Task: estimate the r2SCAN+U+rVV10 result for the (111) surface of Ca5CuO6 in C2/m.
Answer: surface energy 1.1 J/m²

Task: estimate the r²SCAN result for a (110)-oriented surface of GaMgLi in P4/nmm, No. 129.
Answer: surface energy 0.4 J/m²

Q: What does r2SCAN+rVV10 give for the (100) surface of ScFeC2 in P4/nmm (5.0 Å film) (remark: doubtful: it includes the strain energy of another functional's geometry)?
A: The surface energy is 2.3 J/m².

Q: What does r²SCAN give for a (-212)-oriented surface of Zr3Hf4BiO16 in P1, No. 1 (remark: may be polar)?
A: The surface energy is 1.2 J/m².